Simulation summary

## ST12 Ge(001) surface, 9.0 Å film, hydrogen-capped
GGA-PBEsol results
surface ionization potential: 5.10 eV

## Au2YLu in Fm-3m, wavelength: 633, thickness: 10
GGA-PBEsol results
CIE 1976 colour parameter b*: 10
CIELAB chroma: 13
solar absorptance of a flat surface: 37 %
daylight transmittance at a film thickness of 10 nm: 52 %
energy width of the hyperbolic regime: 0.00 eV
absolute reflectance anisotropy between polarizations at 633 nm: 0 points

## RuNbSi in F-43m
MACE-MPA-0 (machine-learned potential) results
average volume per atom: 17.7 Å^3/atom

## CaPbTe2 in R-3m
GGA-PBE results
directionally averaged hole effective mass (harmonic mean): 0.253 m_0

## NbHf2C2N in P3m1, on the lattice of Hf2ZrC2N
r²SCAN results
density of electronic states g(E) within roughly 0.2 eV on either side of the Fermi level: 0.253 states/eV per atom
isotropically averaged Drude plasma energy: 4.173 eV
ab-plane unscreened plasma frequency: 4.676 eV
unscreened plasma frequency along c: 2.917 eV
direction-averaged ρλ: 17.41 10⁻¹⁶ Ω m²
product of resistivity and electron mean free path in the ab plane: 14.27 10⁻¹⁶ Ω m²

## Sc3AlN4 in C2/m, (010) surface, 7.8 Å film
HSEsol results
calculated E_gap: 1.66 eV

## CuYSi in P-6m2
r²SCAN results
E_f: -0.71 eV per atom

## Cs2As4O7 in Pmma
r2SCAN+rVV10 results
net spin moment: 0.00 μB per atom

## β-cristobalite SiO2 in I-42d, at 8 GPa
HSE06@PBE results
calculated E_gap: 8.46 eV
experiment: SiO2 (phase not stated) at ambient pressure: band gap = 9.0 eV (indirect)

## PtKCsP2 in Cmcm
r2SCAN+rVV10 results
average volume per atom: 27.6 Å^3/atom

## LiBiTe2 in R-3m
r2SCAN+D4 results
net spin moment: 0.00 μB per atom

## NiGdBC in P4/nmm
r²SCAN results
average volume per atom: 12.3 Å^3/atom

## Rh2B in I4/mcm
GGA-PBE results
calculated E_gap: 0.00 eV

## Cu2P2Cl in P2_1/c
r2SCAN+rVV10 results
theoretical density: 4.45 g/cm³
formation energy ΔEcp relative to the most competing phases: 1 meV atom⁻¹
E_coh: 3.69 eV per atom

## Zn16PoS15(100) surface in I-43m
r²SCAN results
surface energy: 0.84 J/m^2

## CuScSi in P-6m2
r²SCAN results
theoretical density: 4.85 g/cm³
formation energy ΔEcp relative to the most competing phases: 41 meV atom⁻¹
E_coh: 4.85 eV per atom
total density of states (TDOS) at EF: 0.22 per eV per atom
experiment: CuScSi (TiNiSi type, Pnma): density = 4.81 g/cm³ (X-ray density, X-ray diffraction)